With DFT-r2SCAN, we obtain for Lu<sub>2</sub>TiTa<sub>2</sub>Ru<sub>10</sub>Sn<sub>5</sub> [I4/mmm, tetragonal] a ΔE<sub>f</sub> of -0.5 eV per atom.

With r2SCAN+rVV10, we obtain for Rb4La3CeS8 [R-3m] a V<sub>zz</sub>(La) of 6.38 ×10²¹ V/m², an electric field gradient asymmetry η at the lanthanum nucleus of 0.07, a La quadrupolar coupling constant C<sub>Q</sub> (absolute value) of 31.8 MHz and a highest ν<sub>NQR</sub>(La) of 6.81 MHz.